According to HISS, ScCuSn (P63mc) has a unit cell volume of 114.5 Å³ and a number of formula units Z of 2.
According to DFT (r2SCAN), Rb5SnF4 (I-4) has a unit cell volume (80 atoms) of 2130 Å³.
At the revPBE level, tellurantimony (Sb2Te3) (remark: it relaxed far from the starting structure) shows a volume of the conventional unit cell (hexagonal axes, 15 atoms) of 690.3 Å³.
At the hybrid DFT (HSE06) level, ordered Ta1.5Nb1.5C2 (Amm2) shows a unit cell volume (20 atoms) of 238.2 Å³.
According to hybrid DFT (HSE06), ZnSiP2 (Cm) has a volume of the conventional unit cell (Z = 4) of 306.4 Å³.
According to PET-OMat-S (machine-learned potential), Pt3Ni3GeSi2 (I-4m2) has a unit cell volume of 264.0 Å³ and a number of atoms in the cell of 18.
At the r2SCAN+rVV10 level, Mn2FeSe3 (P63/mcm) shows a unit-cell volume (Z = 2) of 227.4 Å³.
At the DFT (r2SCAN) level, Cu3BiSe4 (P-43m) shows a unit-cell volume of 187.3 Å³, a number of atoms in the cell of 8 and a volume per atom of 23.41 Å³.